First-principles data

crystal & symmetry & system & method & workfunction [eV] \\
\hline
trigonal LiCaNi2Ge2 & #164 & (01-12) slab, no spin & r²SCAN & 4.03 \\
Co2FeSi & Fm-3m & (110) surface & r²SCAN & 4.87 \\
orthorhombic Pd5Zn2Si & #55 & (1 0 0) slab, 13.4 Å film & PBEsol & 4.57 \\
rhombohedral In3Te & #166 & (11-20) slab, 8.2 Å film & LDA & 4.23 \\
CaLa2Ag3 & P4/mmm & (001) surface, ending in Ag over La & r²SCAN & 3.98 \\
orthorhombic VMo3 & #71 & (0 1 0) slab, 6.5 Å film & r²SCAN & 4.76 \\
rhombohedral Mn2Co4GaSi & #166 & (0001) slab, Co-terminated, with Mn beneath & r²SCAN & 4.02 \\
orthorhombic Y2Co3Si5 & #72 & (1 1 0) slab, Y-terminated, with 2 Si beneath & r²SCAN & 3.49 \\
trigonal PdNiIn3 & #164 & (11-20) slab, 8.9 Å film & r²SCAN & 4.39 \\
tetragonal YVGe & #129 & (1 0 0) slab, 9.6 Å film & PBEsol & 3.57 \\
CuAl2-type Ta2Ni & - & (3 1 0) slab, no spin & r²SCAN & 4.16 \\
tetragonal LaAu2GaSn & #129 & (1 0 1) slab, AuGa-terminated, with Au beneath & r²SCAN & 4.50 \\